Q: What does r2SCAN+rVV10 give for RbNaTe in P4/nmm?
A: The volume is 36.6 Å³ per atom.

Task: estimate the r²SCAN result for TaPdPt in Ama2.
Answer: elastic constant (C44) 91.1 GPa, elastic constant (C55) 91.9 GPa and elastic constant (C66) 22.0 GPa

Task: estimate the r²SCAN result for BaCu$_{4}$As$_{2}$ in R-3m.
Answer: mean interband ε2 from 800 to 2500 nm 9.8

Task: estimate the optB86b-vdW result for NiAl$_{2}$S$_{4}$ in C2/m (remark: doubtful: it includes the strain energy of another functional's geometry).
Answer: energy of formation -0.94 eV per atom

Task: estimate the PBEsol result for K$_{3}$HCl$_{2}$ in P-3m1.
Answer: lowest optical phonon at the zone centre (negative if imaginary) 66.35 cm⁻¹, mean electronic relative permittivity 2.511, long-wavelength refractive index (mean over directions) 1.585 and birefringence (extraordinary less ordinary index) -0.004

Q: What does r2SCAN+rVV10 with HSE06 band edges give for xenotime TbPO$_{4}$(100) deposited on chalcopyrite AgGaTe$_{2}$(101) (remark: 4f levels left out)?
A: The valence offset (film less substrate) is -3.61 eV and the conduction offset (film less substrate) is 3.24 eV.

Task: estimate the HSE06 result for PbBi$_{8}$Ge$_{7}$Se$_{20}$ in P3m1.
Answer: computed band gap 0.87 eV

Q: What does r²SCAN give for B2 MgAg in Pm-3m (remark: metallic, and in good metals electrons carry most of the heat)?
A: The electronic thermal conductivity by Wiedemann Franz at 300 K is 200 W/(m K), the bulk over shear modulus is 2.21, the longitudinal sound speed is 4.32 km/s, the transverse sound speed is 2.29 km/s, the mean sound speed is 2.56 km/s, the Debye temperature is 291 K and the minimum lattice thermal conductivity is 0.72 W/(m K).

Q: What does the study of a defect (r2SCAN+rVV10, against HSE06's band edges) give for Zn incorporated on the Ga sublattice in CuAu-ordered In$_{0.5}$Ga$_{0.5}$Sb?
A: The defect's formation energy in mid-gap, under the growth that favours it is -0.04 eV.

Q: What does r²SCAN give for Pb3SnSe3Te in R3m?
A: The computed band gap is 0.55 eV.

Q: What does r2SCAN+rVV10 give for ordered W$_{0.5}$Mo$_{0.5}$Se$_{2}$ in P-6m2 (300 K)?
A: The lattice thermal conductivity (a) is 52 W/(m K), the lattice thermal conductivity (b) is 52 W/(m K) and the lattice thermal conductivity (c) is 1.4 W/(m K).

Q: What does r²SCAN give for NbFe2Ru in F-43m?
A: The site moments (Nb) is -0.37 μB and the site moments (Ru) is 0.61 μB.

Q: What does HSE06 give for Al incorporated on the Zn sublattice in PbSn$_{2}$ZnS$_{4}$ in P1 (site fraction 1/4)?
A: The computed widest gap near the Fermi level is 1.489 eV and the computed gap between filled and empty levels is 0.000 eV.

Task: estimate the r²SCAN result for Ba$_{2}$Y$_{2}$AgAuSe$_{2}$Te$_{4}$ in Amm2 (remark: doubtful: it includes the strain energy of another functional's geometry).
Answer: energy of formation -1.57 eV per atom

Q: What does r2SCAN+U give for MgAlCrO$_{4}$ in Imma (600 K)?
A: The frequency below which heat is carried in 100 nm grains (50%) is 139 cm-1 and the frequency below which heat is carried in 100 nm grains (90%) is 379 cm-1.

Task: estimate the HSEsol result for Si substituting for Se (site 1 of 2) in Sc2Se3 in Fddd (1 in 24).
Answer: computed widest gap near the Fermi level 0.790 eV, computed gap between filled and empty levels 0.790 eV, net spin moment of the cell 2 μB and largest spin moment on one atom 0.406 μB
Experimentally, undoped Sc2Se3 (Fddd) has a band gap of 2.13 eV.

Q: What does HSE06 give for the Pd(3d5/2) photoemission peak of C11b Ti$_{2}$Pd?
A: The binding energy from the Fermi level is 334.72 eV.

Q: What does r2SCAN+rVV10 give for Rb2Pa2PuTe6 in C2/m?
A: The electrons per atom (filled shells, Pu 5f) is 5.6, the band centre from the Fermi level (filled shells, Pu 5f) is -0.79 eV, the electrons per atom (filled shells, Te 5s) is 1.7, the band centre from the Fermi level (filled shells, Te 5s) is -11.38 eV, the electrons per atom (filled shells, Te 5p) is 4.5 and the band centre from the Fermi level (filled shells, Te 5p) is -3.02 eV.

Q: What does r²SCAN give for the PdAuCu$_{3}$ (001) surface in C2/c (film thickness 8.7 Å)?
A: The work function is 4.95 eV.

Task: estimate the r²SCAN result for BaZn$_{2}$InSn in P4/nmm.
Answer: volume 25.4 Å³ per atom

Q: What does r²SCAN give for Zr10Bi3Sb3 in P-62m?
A: The unscreened plasma energy of free electrons is 2.25 eV, the least unscreened plasma energy over polarisations is 1.29 eV, the lowest plasmon is 16.91 eV, the plasmonic quality −ε1/ε2 at 633 nm is 0.08, the sunlight absorbed by an opaque piece is 46 % and the daylight through a 10 nm film is 29 %.

Q: What does r2SCAN+U give for CuFe$_{2}$(P$_{2}$O$_{7}$)$_{2}$ in P2$_{1}$/c?
A: The net moment is 0.43 μB per atom.

Task: estimate the HSE06 result for Pb substituting for Sn in Pd2CuSn in P4/mmm (1 in 8) (remark: doubtful: it includes the strain energy of another functional's geometry).
Answer: substitution energy 0.85 eV

Task: estimate the r2SCAN with HSE06 band edges result for Ta incorporated on the Hf sublattice in hafnium disulfide in Fd-3m (remark: further charges may be stable).
Answer: unpaired electrons (charge +1) 0.00 and unpaired electrons (charge 0) 1

Task: estimate the r2SCAN+rVV10 result for the Sr$_{5}$Sn$_{2}$P$_{6}$ (110) surface in Pbam (outermost layer Sr, subsurface P, Sr and SnP$_{2}$, from the bulk band edges).
Answer: surface electron affinity 1.58 eV

Q: What does r²SCAN give for NbPtSi in Pnma?
A: The resistivity times mean free path along worst axis is 25.6 ×10⁻¹⁶ Ω m².

Task: estimate the PBEsol result for ordered Mg$_{0.25}$Hg$_{0.75}$S in P-4m2.
Answer: energy of formation -0.48 eV per atom

Task: estimate the r2SCAN+rVV10 result for the cubic RbCaF$_{3}$(100)/rhombohedral SnSb$_{2}$Te$_{4}$(0001) interface.
Answer: work of separation 0.225 J/m², shortest distance across 3.41 Å and interface dipole -0.0800 eV

Q: What does r²SCAN give for SrB$_{2}$O$_{2}$(OH)$_{4}$ in C2/c?
A: The mean electron mass is 0.56 electron masses.

Task: estimate the r2SCAN+U result for IrNbO16Ti6 in C2/m.
Answer: density 5.37 g/cm³

Task: estimate the r²SCAN result for YSc$_{2}$In$_{2}$N$_{5}$ in C2/c.
Answer: volume 12.6 Å³ per atom

Task: estimate the SevenNet-0 (machine-learned potential) result for Lu3InS6 in R3.
Answer: energy of formation -1.66 eV per atom